half-Heusler TaRhSn was studied in r2SCAN, where its largest longitudinal piezoelectric stress constant equals 0.80 C/m², its maximum longitudinal piezoelectric coefficient d_33* equals 4.9 pC/N, its maximum shear piezoelectric charge constant equals 8.5 pC/N, its hydrostatic piezoelectric strain coefficient (magnitude) equals 0.0 pC/N, its longitudinal piezoelectric g constant maximised over direction equals 20.2 mV m/N and its largest squared electromechanical coupling coefficient for thickness vibration equals 0.9 %.
Within r2SCAN, tetragonal Li2EuSiO4 (I-42m) is found to have an O 2p orbital occupancy per atom of 5.1 and a centre of gravity of the occupied O 2p states with respect to the top of the valence band of -6.54 eV.
Within r2SCAN+U, PbNi(SeO3)2 (Cmc21) is found to have an average self-force constant of Pb of 76 N/m, an average self-force constant of Ni of 175 N/m, an average self-force constant of Se of 535 N/m and an average self-force constant of O of 214 N/m.
Within r2SCAN+U, monoclinic LaFeGe2O7 (P2_1/c) is found to have a shear modulus G of 54.2 GPa, an elastic modulus (E) of 143 GPa, a lateral contraction ratio ν of 0.32, a density of 5.26 g/cm3, a bulk modulus (K) of 133 GPa and a universal anisotropy of 0.66.
monoclinic Cu2InS3 (Cc) was studied in r2SCAN, where its shear modulus G equals 25.1 GPa, its elastic modulus (E) equals 67.9 GPa, its lateral contraction ratio ν equals 0.36, its density equals 4.72 g/cm3, its bulk modulus (K) equals 78.3 GPa and its universal anisotropy equals 1.2.
A nearest-neighbor C_{Si}–O_{N} pair in beta-Si3N4 was studied in HSE06 (remark: the host may rearrange around O_N(0)), where its pair binding energy ((C_{Si}-O_{N})× from C_{Si}× + O_{N}×, positive means attraction) equals 2.67 eV.
Within HSE06, trigonal MgCd3Zn2S6(10-10) surface (P31m) (d_slab = 12.0 Å) is found to have a surface electron affinity χ of 3.67 eV.
Sr2Au3ZnAl4 (P-4m2) was studied in r2SCAN, where its shear modulus G equals 30.1 GPa, its elastic modulus (E) equals 80.0 GPa, its lateral contraction ratio ν equals 0.33, its density equals 7.41 g/cm3, its bulk modulus (K) equals 77.9 GPa and its universal anisotropy equals 0.27.
Au(111) deposited on TiSi-terminated Ti5Si3(0001) was studied in r2SCAN+rVV10 (remark: this method failed its lab check), where its reversible work per unit area to separate the interface into two free surfaces equals 2.62 J/m^2 and its contact angle equals 0 deg.
cubic Sc6WN8 (Fm-3m) was studied in r2SCANh, where its net magnetic moment μ equals 0.00 μB/atom.
Within r2SCAN, hexagonal LaAg3Zn2 (P6/mmm) (spin-orbit: if heavy) is found to have a r2SCAN logarithmically averaged phonon energy ħω_log, with the spin-orbit coupling correction if any of 8.5 meV, an intrinsic London penetration depth from r²SCAN, with any correction for spin-orbit coupling of 51 nm, an intrinsic coherence length ξ_0 (r²SCAN, SOC-corrected where applicable) of 642 nm and a λ⟨ω²⟩ of 57 meV².
Within r2SCAN+rVV10 and r2SCAN, monoclinic Sr2Bi2O2Te3 (C2/m) is found to have a ⟨ħω_LO⟩ of 20 meV.
Within r2SCAN, cubic ZrNi4Sn (F-43m) is found to have a single-axis rms displacement u_rms (Zr, 298 K) of 0.086 Å, a single-axis rms displacement u_rms (Ni, 298 K) of 0.090 Å and a single-axis rms displacement u_rms (Sn, 298 K) of 0.087 Å.
Within r2SCAN, rhombohedral SrLa2Pd9 (R-3m) is found to have a strontium electric field gradient (V_zz) of 8.50 ×10²¹ V/m², a (V_xx − V_yy)/V_zz at the Sr site of 0.00, a magnitude of e²qQ/h at the Sr site of 62.7 MHz, a Sr NQR frequency ν_NQR (highest line) of 10.4 MHz, a lanthanum electric field gradient (V_zz) of 2.99 ×10²¹ V/m² and a (V_xx − V_yy)/V_zz at the La site of 0.00.
orthorhombic FrYSiS4 (P2_12_12_1) was studied in r2SCAN+rVV10, where its shortest Si–S bond length equals 2.10 Å, its shortest Y–S bond length equals 2.76 Å and its shortest Fr–S bond length equals 3.48 Å.
Within r2SCAN, orthorhombic Ca6Ga5Al (Cmmm) is found to have a ħω_p (intraband, unscreened) of 6.07 eV, a lowest of the three principal unscreened plasma energies of 6.01 eV, a lowest-energy plasmon of 11.37 eV, a localized surface plasmon resonance quality factor −ε_1/ε_2 at 633 nm of 0.85, a solar absorptance α_s (opaque) of 32 % and a daylight transmission at 10 nm thickness of 39 %.
Within PBE0, orthorhombic BaGd2ZnO5 (Pnma) (remark: in its own antiferromagnetic order) is found to have a net magnetic moment μ of 0.00 μB/atom.
rhombohedral Y3TiNi8 (R3m) was studied in r2SCAN, where its Y 4d orbital occupancy per atom equals 2.4, its normalized first moment of the occupied Y 4d projected density of states about E_F equals -2.72 eV, its Ti 3d orbital occupancy per atom equals 2.8, its normalized first moment of the occupied Ti 3d projected density of states about E_F equals -2.01 eV, its Ni 3d orbital occupancy per atom equals 8.8 and its normalized first moment of the occupied Ni 3d projected density of states about E_F equals -2.09 eV.
Within r2SCAN, the point defect V_{Au}× in orthorhombic Ca2AuN (Cmcm) (gold chemical potential at its upper limit) is found to have a formation energy E_f of 0.76 eV.
Within rVV10, the (100) surface of CaMgIn (P4/nmm) (13.4 Å film) (remark: doubtful: it includes the strain energy of another functional's geometry) is found to have a surface energy of 0.80 J/m^2.
Within r2SCAN, rhombohedral Zr3N (R-3c) (remark: metallic, and in good metals electrons carry most of the heat) is found to have an electronic heat conductivity λ_e at 300 K by the Wiedemann–Franz–Lorenz law of 11 W/m-K, a B/G of 2.03, a longitudinal sound velocity of 5.95 km/s, a sound velocity v_T (shear mode) of 3.25 km/s, an average sound velocity of 3.62 km/s, a Debye temperature of 409 K and a minimum phonon thermal conductivity of 1.0 W/m-K.
In the lab, InS (Pnnm) shows a formation enthalpy of -138 kJ/mol. Within HSE06, orthorhombic InS (remark: doubtful: it includes the strain energy of another functional's geometry) is found to have a heat of formation of -0.59 eV atom⁻¹.
orthorhombic MnCoB (Fmmm) was studied in r2SCAN, where its resistivity–mean free path product along the worst axis equals 24.8 ×10⁻¹⁶ Ω m² and its spin polarization of the current equals 62 %.
Within r2SCAN, tetragonal Cu2BeSiS4 (I-42m) is found to have an average self-force constant of Cu of 78 N/m, an average self-force constant of Be of 111 N/m, an average self-force constant of Si of 274 N/m and an average self-force constant of S of 184 N/m.
Within r2SCAN, hexagonal La3NiAl3Sn2 (P-62m) is found to have a resistivity–mean free path product along the worst axis of 27.7 ×10⁻¹⁶ Ω m².
Within r2SCAN+D3(BJ), trigonal SnPt2S2Se4 (P3m1) (ε_[0001] = +0.75%, uniaxial) (remark: doubtful: the gap is so narrow that the bands may be crossed or inverted) is found to have a calculated E_g (direct) of 1.048 eV.
Within r2SCAN, monoclinic Er2LuC2 (P2_1/m) (remark: 4f moments left out; the magnetic order is undecided) is found to have a net magnetic moment μ of 0.20 μB/atom.
orthorhombic Tl2PbCu(NO2)6 (Fmmm) was studied in r2SCAN, where its C44 equals 8.9 GPa, its C55 equals 8.0 GPa and its C66 equals 12.2 GPa.
Holes in cubic Sr2AgBi (Fm-3m) was studied in r2SCAN + spin-orbit coupling (remark: The undoped crystal's own electrons and holes change the coefficient by 10 μV/K or more up to 10¹⁹ per cm³ at 300 K, up to 10²⁰ at 600 K and up to 10²⁰ at 900 K, and the second set's often at heavier doping and lower temperature too. Those values, of which some even have their sign reversed, hang on the gap, and on giving electrons and holes the same relaxation time. r2SCAN usually makes a gap too narrow. HSE06 gives these bands a gap of 0.04 eV), where its peak relaxation-time-normalized power factor at 300 K with S at least 100 μV K⁻¹ in absolute value equals 9.3 ×10¹⁰ W/(m K² s) and its peak relaxation-time-normalized power factor at 600 K with S at least 100 μV K⁻¹ in absolute value equals 46 ×10¹⁰ W/(m K² s).
orthorhombic YF3(010)/cubic La2Hf2O7(110) was studied in r2SCAN+rVV10, where its work per unit area to separate the interface into two free surfaces equals 0.730 J/m^2, its shortest interfacial contact distance equals 2.18 Å and its interfacial dipole equals 0.842 eV.
monoclinic In4AlP2Sb3 (C2) was studied in PET-OMat-S (machine-learned potential), where its heat of formation equals 0.09 eV atom⁻¹.
SrNbVO6 (P21/c) was studied in r2SCAN, where its heat of formation equals -2.96 eV atom⁻¹.